Y-Sc-Al compound Y2ScAl [#44]
functional: r²SCAN
net magnetic moment per formula unit: 0.00 μB

Cs2CoS2 [Ibam]
functional: LDA
remark: other calculations of this phase find no net moment
net magnetic moment: 2.99 μB per formula unit

Pm4N2Se3 [#12]
functional: r²SCAN+rVV10
remark: 4f moments left out
total magnetic moment: 0.00 μB/formula unit

hafnium manganese oxide (HfMnO4) [#13]
functional: r²SCAN
remark: not the ground state
net moment: 3.0 μB/formula unit

titanium oxide (Ti8O13) [#148]
functional: r²SCAN+U
magnetic moment: 0.00 μB per formula unit

hafnium zirconium nitride (HfZr3N4) [#166]
functional: revTPSS
net magnetic moment: 0.00 μB/formula unit

Ni8TiSn7(BO3)16 [#148]
functional: r²SCAN+U
remark: the magnetic order is undecided
net magnetic moment: 0.00 μB per formula unit

cubic KBH4 [F-43m]
functional: r²SCAN+rVV10
net moment per formula unit: 0.00 μB